DFT results

* Cd4 Fe1 Ga1 O7 in P6_3/mmc: r2SCAN meta-GGA (remark: another spin order may be lower) total magnetic moment 5.00 μB per formula unit